First-principles data

Nb₈SeS₃ (I4mm) by r2SCAN+D3(BJ) => cell volume 418.0 Å³, number of atoms in the cell 24
FeAuSb₄ (P2/m) by PBEsol => cell volume (6 atoms) 134.6 Å³
aluminium monosulfide (AlS) (P6₃/mmc) by r2SCAN+D3(BJ) => cell volume (Z = 4) 173.8 Å³
Mg₄Hg₂TeS₅ (P1) by PBEsol => cell volume (Z = 1) 298.7 Å³, volume per atom 24.89 Å³
anti-ThCr2Si2-type La₂BiO₂ by PBE => cell volume 241.6 Å³, number of formula units Z 2
KMn(SeO₃)₂ (P1̄) by r2SCAN+U => cell volume (Z = 1) 156.6 Å³, volume per atom 15.66 Å³
KMn₂FeS₄ (C2/m) by r2SCAN => cell volume (32 atoms) 734.7 Å³
Sr₃Pd₈Pt (R3̄m) by r2SCAN => cell volume (hexagonal axes, Z = 3) 694.8 Å³
barium cuprate (BaCuO₂) (Cmcm) by r2SCAN => cell volume (Z = 4) 259.1 Å³
Sc₆Mg₂O (P3̄m1) by r2SCAN => cell volume (9 atoms) 189.2 Å³
NiCrO₃ (R3c) by r2SCAN+U => cell volume (hexagonal axes, 30 atoms) 283.2 Å³, volume per atom 9.440 Å³
Sb₂Ga₂STe₅ (Cm) by r2SCAN => cell volume 717.2 Å³, number of formula units Z 2
Zr2Mn3Co3Ir2 (R-3m) by r2SCAN => cell volume (hexagonal axes) 438.0 Å³, number of formula units Z 3
beta-gallium sesquioxide (C2/m) by PET-OMAD-S (machine-learned potential) => cell volume 211.5 Å³, number of formula units Z 4
TiNiSb (P4/nmm) by MS0 => cell volume 98.37 Å³, number of formula units Z 2
strontium iron niobate (Sr₂FeNbO₆) (Fm3̄m) by PET-OMat-S (machine-learned potential) => cell volume (40 atoms) 502.5 Å³
Zr₃Ta₂AlC₂ (P3m1) by r2SCAN => cell volume 132.7 Å³, number of atoms in the cell 8
Cs₂Rb₆Te₃Se (Fmm2) by r2SCAN => cell volume 2488 Å³, number of atoms in the cell 48, volume per atom 51.84 Å³
cadmium metagermanate (CdGeO₃) (I4̄2d) by r2SCAN => cell volume 634.8 Å³, number of atoms in the cell 40, volume per atom 15.87 Å³
cubic antiperovskite manganese copper nitride by r2SCAN => cell volume (5 atoms) 60.95 Å³, volume per atom 12.19 Å³
Li₂Cu₃ (P1̄) by r2SCAN => cell volume 131.6 Å³, number of atoms in the cell 10
Ti₂VSi₃ (Amm2) by HISS => cell volume 163.6 Å³, number of atoms in the cell 12
ScPt₆Zn (P4/mmm) by BEEF-vdW => cell volume 127.0 Å³, number of atoms in the cell 8, volume per atom 15.88 Å³
MgCd2Se3 (Imm2) by r2SCAN => cell volume (12 atoms) 335.3 Å³